Simulation summary

r²SCAN gives Pd4Ag3Zn (I4/mmm) a states at the Fermi level per eV per atom of its element (Pd 4d) of 0.17, a states at the Fermi level per eV per atom of its element (Ag 4d) of 0.056 and a states at the Fermi level per eV per atom of its element (Zn 3d) of 0.007. r²SCAN predicts that MgIn2Al (I-4m2) has a states at the Fermi level per eV per atom of its element (In 5s) of 0.13, a states at the Fermi level per eV per atom of its element (In 5p) of 0.31 and a states at the Fermi level per eV per atom of its element (Al 3p) of 0.31. r²SCAN gives Pd4Cu4Ag (P-1) a states at the Fermi level per eV per atom of its element (Pd 4d) of 0.33, a states at the Fermi level per eV per atom of its element (Cu 3d) of 0.11 and a states at the Fermi level per eV per atom of its element (Ag 4d) of 0.053. r²SCAN predicts that Ca2AuZn3Al4 (P-4m2) has a states at the Fermi level per eV per atom of its element (Ca 3d) of 0.38, a states at the Fermi level per eV per atom of its element (Au 5d) of 0.10, a states at the Fermi level per eV per atom of its element (Zn 3d) of 0.011 and a states at the Fermi level per eV per atom of its element (Al 3p) of 0.45. r²SCAN gives LaIrCN (P4/nmm) a states at the Fermi level per eV per atom of its element (La 5d) of 0.39, a states at the Fermi level per eV per atom of its element (La 4f) of 0.097, a states at the Fermi level per eV per atom of its element (Ir 5d) of 0.30, a states at the Fermi level per eV per atom of its element (C 2p) of 0.10 and a states at the Fermi level per eV per atom of its element (N 2p) of 0.070. r²SCAN predicts that LaPtIn5 (P4/mmm) has a states at the Fermi level per eV per atom of its element (La 5d) of 0.47, a states at the Fermi level per eV per atom of its element (La 4f) of 0.19, a states at the Fermi level per eV per atom of its element (Pt 5d) of 0.21, a states at the Fermi level per eV per atom of its element (In 5s) of 0.077 and a states at the Fermi level per eV per atom of its element (In 5p) of 0.29. r²SCAN gives Sc2Co (C2/m) a states at the Fermi level per eV per atom of its element (Sc 3d) of 0.61 and a states at the Fermi level per eV per atom of its element (Co 3d) of 0.21. r²SCAN gives Hf6VAs2 (P-62m) a states at the Fermi level per eV per atom of its element (Hf 5d) of 0.71, a states at the Fermi level per eV per atom of its element (V 3d) of 1.21, a states at the Fermi level per eV per atom of its element (As 4s) of 0.006 and a states at the Fermi level per eV per atom of its element (As 4p) of 0.076.